Computed values

CaAuSb (space group P63mc) / r2SCAN / hull distance 0.0 meV/atom / E_coh per atom 3.61 eV atom⁻¹ / Fermi-level density of states 0.02 per eV per atom / band-structure Sommerfeld coefficient γ_band 0.18 mJ/(mol K²) / density 7.90 g/cm3 / spin-orbit-corrected formation energy per atom -0.930 eV atom⁻¹
thorium titanate (ThTi2O6) (space group C2/c) / r2SCAN / isochoric heat capacity C_V at T = 50 K 24.3 J/(mol K) / isochoric heat capacity C_V at T = 100 K 64.8 J/(mol K) / isochoric heat capacity C_V at T = 200 K 133.2 J/(mol K) / isochoric heat capacity C_V at T = 298 K 170.1 J/(mol K) / isochoric heat capacity C_V at T = 600 K 207.9 J/(mol K) / isochoric heat capacity C_V at T = 1000 K 217.8 J/(mol K)
a-Si₀.₈₇B₀.₁₃O₁.₁₆N₀.₅₂ / r2SCAN+rVV10 (remark: a learned potential made the glass; the cells have voids) / S_vib(300 K) 1.48 k_B per atom / zero point energy E_ZP 110 meV/atom
Mo (space group Im-3m), +1.6% biaxial strain in the (110) plane / PBEsol+DMFT / electronic specific-heat coefficient γ 1.535 mJ/(mol K²); vs measured: unstrained Mo (Im-3m): Sommerfeld coefficient = 1.75 mJ/(mol K²) (enriched isotope Mo-92, ac calorimetry)